First-principles data

Task: estimate the Boltzmann equation in r2SCAN result for AgZnInTe₃ (I-42d) (temperature: 300).
Answer: directionally averaged lattice thermal conductivity κL at 300 K from the r2SCAN phonon BTE 2.33 W/(m K), lattice thermal conductivity along the least conductive direction at 300 K (r2SCAN) 2.01 W/(m K), κph anisotropy (most conductive over least conductive direction) at T = 300 K in r2SCAN 1.24, mode-averaged phonon linewidth normalized by frequency at 300 K with the r2SCAN meta-GGA 2.6 % and wave-like tunneling fraction of the lattice thermal conductivity at 300 K from the Boltzmann transport equation with r2SCAN 6.97 %

Q: What does Boltzmann equation in r2SCAN give for Zn₂SiTe₄ (I-4) (temperature: 300)?
A: The directionally averaged lattice thermal conductivity κL at 300 K from the r2SCAN phonon BTE is 5.33 W/(m K), the lowest directional κL at 300 K (r2SCAN, phonon BTE) is 4.20 W/(m K), the ratio of largest to smallest principal lattice thermal conductivity at 300 K from the phonon Boltzmann equation at the r²SCAN level is 1.40, the mean relative spectral width of the phonon modes at 300 K from Boltzmann transport theory at the r²SCAN level is 0.80 % and the wave-like tunneling fraction of the lattice thermal conductivity at 300 K from the Boltzmann transport equation with r2SCAN is 1.00 %.

As measured, BaWO4 (I41/a) has a thermal conductivity of 3 W/(m K) (single crystal, 298 K).
Q: What does Boltzmann equation in r2SCAN give for BaWO₄ (P2₁/c) (temperature: 300)?
A: The directionally averaged lattice thermal conductivity κL at 300 K from the r2SCAN phonon BTE is 1.12 W/(m K), the lowest directional κL at 300 K (r2SCAN, phonon BTE) is 0.70 W/(m K), the ratio of largest to smallest principal lattice thermal conductivity at 300 K from the phonon Boltzmann equation at the r²SCAN level is 2.05, the mode-averaged phonon linewidth normalized by frequency at 300 K with the r2SCAN meta-GGA is 2.8 % and the off-diagonal share of κ_lat at 300 K with the r2SCAN meta-GGA is 33 %.

Q: What does Boltzmann equation in r2SCAN give for ordered Mg₀.₈Cd₀.₂Te (I-4) (temperature: 300)?
A: The directionally averaged lattice thermal conductivity κL at 300 K from the r2SCAN phonon BTE is 6.48 W/(m K), the lattice thermal conductivity along the least conductive direction at 300 K (r2SCAN) is 6.19 W/(m K), the κph anisotropy (most conductive over least conductive direction) at T = 300 K in r2SCAN is 1.07, the mode-averaged phonon linewidth normalized by frequency at 300 K with the r2SCAN meta-GGA is 1.0 % and the wave-like tunneling fraction of the lattice thermal conductivity at 300 K from the Boltzmann transport equation with r2SCAN is 1.09 %.